r2SCAN meta-GGA gives Cu₂HfGa in P6₃/mmc a mean energy of a set of vacancies of 1.63 eV.
r2SCAN meta-GGA predicts that Ru3Rh in P63/mmc has a mean energy of a set of vacancies of 2.36 eV.
r2SCAN meta-GGA predicts that pentatungsten trisilicide in I4/mcm has a mean energy of a set of vacancies of 0.73 eV.
r2SCAN meta-GGA gives LuFeCo in Imma a mean energy of a set of vacancies of 2.37 eV.
r2SCAN meta-GGA predicts that FeRh₃ in I4/mmm has a mean energy of a set of vacancies of 1.84 eV.
r2SCAN meta-GGA gives Sc₃Ga in P6₃/mmc a mean energy of a set of vacancies of 1.39 eV.
r2SCAN meta-GGA gives TbGa3 in P63/mmc a mean energy of a set of vacancies of 1.15 eV.
r2SCAN meta-GGA gives Fe8Ga in R-3 a mean energy of a set of vacancies of 1.90 eV.
r2SCAN meta-GGA gives Pd₂Si₃ in P6₃/mmc a mean energy of a set of vacancies of 0.59 eV.
GGA-PBEsol predicts that Zr₃Ge₂ in P4/mbm has a mean energy of a set of vacancies of 2.49 eV.
r2SCAN meta-GGA gives Zr₂TcAl₃ in P6₃/mmc a mean energy of a set of vacancies of 2.56 eV.
r2SCAN meta-GGA predicts that NbVSi4 in P2 has a mean energy of a set of vacancies of 2.25 eV.